First-principles data

1. B2 rhodium aluminide (Pm-3m): r2SCAN α_V/3 at 300 K 8.6 10⁻⁶/K, mean α_L (300–1000 K) 9.4 10⁻⁶/K, α_L (full QHA, 300 K) 9.0 10⁻⁶/K, electronic contribution to the thermal expansion coefficient 0.1 10⁻⁶/K, average Gruneisen parameter at 300 K 1.93, rate of pressure rise with temperature at constant volume at 300 K 5.4 MPa/K
2. monoclinic V5Se4 (C2/m): r2SCAN α_V/3 at 300 K 13.1 10⁻⁶/K, α_L (full QHA, 300 K) 13.9 10⁻⁶/K, electronic contribution to the thermal expansion coefficient -0.1 10⁻⁶/K, average Gruneisen parameter at 300 K 1.10, rate of pressure rise with temperature at constant volume at 300 K 2.3 MPa/K, zero-point volume expansion 0.57 % of volume
3. B2 IrAl (Pm-3m): r2SCAN α_V/3 at 300 K 7.6 10⁻⁶/K, mean α_L (300–1000 K) 8.3 10⁻⁶/K, α_L (full QHA, 300 K) 7.9 10⁻⁶/K, electronic contribution to the thermal expansion coefficient 0.1 10⁻⁶/K, average Gruneisen parameter at 300 K 2.04, rate of pressure rise with temperature at constant volume at 300 K 5.6 MPa/K
4. orthorhombic CrWO4 (Cmmm): r²SCAN+U α_V/3 at 300 K 3.6 10⁻⁶/K, mean α_L (300–1000 K) 5.0 10⁻⁶/K, α_L (full QHA, 300 K) 3.7 10⁻⁶/K, average Gruneisen parameter at 300 K 0.92, rate of pressure rise with temperature at constant volume at 300 K 2.6 MPa/K, zero-point volume expansion 0.61 % of volume
5. CuAu-ordered In0.5Ga0.5P: r2SCAN α_V/3 at 300 K 5.3 10⁻⁶/K, mean α_L (300–1000 K) 6.0 10⁻⁶/K, α_L (full QHA, 300 K) 5.4 10⁻⁶/K, average Gruneisen parameter at 300 K 0.74, rate of pressure rise with temperature at constant volume at 300 K 1.2 MPa/K, zero-point volume expansion 0.43 % of volume